## YbNi2Ge (P6_3/mmc, hexagonal)
DFT-r2SCAN results
Yb 5d partial density of states at the Fermi level per eV per Yb atom: 0.33
Yb 4f partial density of states at the Fermi level per eV per Yb atom: 1.77
Ni 3d partial density of states at the Fermi level per eV per Ni atom: 0.49
Ge 4s partial density of states at the Fermi level per eV per Ge atom: 0.024
Ge 4p partial density of states at the Fermi level per eV per Ge atom: 0.46

## tetragonal KHF2
BLYP results
remark: the highest of several in any direction
zone-centre longitudinal optic mode frequency: 1656 cm⁻¹

## K(110) on Ni2Si(100) (Co2Si structure)
r²SCAN+rVV10 results
interfacial work of separation: 1.21 J m-2
interfacial work of adhesion (bounded above by 2γ of the metal): 0.26 J m-2
θc: 0 °
equilibrium interfacial distance d0: 2.05 Å

## Mg4ZnSSe4 (P1, triclinic), -1% uniaxial deformation along [001]
DFT-HSE06 results
volume: 25 A^3/atom

## C6H15AgF6N3P (P-1, triclinic)
r²SCAN+rVV10 results
minimum nitrogen–hydrogen bond distance d_min: 1.02 Å
minimum carbon–hydrogen bond distance d_min: 1.09 Å
minimum phosphorus–fluorine bond distance d_min: 1.61 Å
minimum silver–nitrogen bond distance d_min: 2.24 Å

## Sc6TcTl2 (P-62m, hexagonal)
DFT-r2SCAN results
magnetic moment: 0.2 μB/atom

## La6Ir3Au (P2_1/m, monoclinic)
DFT-r2SCAN results
D(EF) with spin-orbit interaction: 0.60 per eV per atom

## BaMn2O8 (P-3m1, trigonal)
HSE06+D3(BJ) results
electron effective mass m*: 1.55 m_0

## RbKS (010) surface (Pnma, orthorhombic), d_slab = 9.9 Å
MGGAC results
CBM depth below vacuum: 0.7 eV

## NaTlNiCl6 (P-31c, trigonal)
r²SCAN+U+rVV10 results
average Na Bader charge: 0.89 e
average Tl Bader charge: 1.41 e
average Ni Bader charge: 1.19 e
average Cl Bader charge: -0.58 e

## Ti4C3S (P63/mmc)
DFT-r2SCAN results
real relative permittivity (n² − k²) at 633 nm: 1.4
imaginary part of the dielectric function at 633 nm: 15

## Cs3BiO4 (P-1, triclinic)
DFT-r2SCAN results
number of 2p electrons per oxygen atom in filled states: 5.1
centroid of the occupied O 2p PDOS (E_VBM = 0): -1.08 eV

## Mo2Mn3Fe (P6_3/mmc, hexagonal)
DFT-r2SCAN results
mean Bader basin volume V_Bader of Mo: 15.5 Å^3
mean Bader basin volume V_Bader of Mn: 11.4 Å^3
mean Bader basin volume V_Bader of Fe: 12.1 Å^3

## Rb2SrPa2O7 (I4/mmm, tetragonal)
DFT-HSE06 results
calculated VBM–CBM gap: 5.1 eV

## Bi4Ge3O12(100) with a LaPb3(100) overlayer
r²SCAN+rVV10 results
minimum atom–atom distance between film and substrate: 2.32 Å
dipole potential step across the interface: -0.72 eV

## LiCeAc2S5 (Cmc2_1, orthorhombic)
DFT-r2SCAN results
maximum spin moment within an atomic sphere: 0.98 Bohr magnetons